DFT results

crystal & symmetry & theory & result \\
\hline
Hg1 O6 Sb2 & No. 162 & r²SCAN+rVV10 & unit cell volume (Z = 1) 117.9 Å³ \\
Al2 Ca1 Si2 & No. 129 & r²SCAN+SOC & unit cell volume 198.9 Å³; number of formula units Z 2 \\
CaFeSi2O6 & C2/c & HSE06+D3 & unit cell volume (40 atoms) 442.0 Å³; volume per atom 11.05 Å³ \\
Hf1 O6 Pb2 Ti1 & No. 160 & PBE & unit cell volume (hexagonal axes, 30 atoms) 409.0 Å³ \\
Fe2 N4 O13 & No. 43 & r²SCAN+U+rVV10 & unit cell volume (Z = 8) 1877 Å³ \\
O2 Sn1 & No. 137 & PET-MAD-S 1.6 (machine-learned potential) & unit cell volume 68.61 Å³; number of atoms in the cell 6 \\
F6 K2 Pt1 & No. 164 & r²SCAN & unit cell volume (Z = 1) 131.8 Å³ \\
Ge2 W1 & No. 139 & r²SCAN & unit cell volume 90.34 Å³; number of formula units Z 2 \\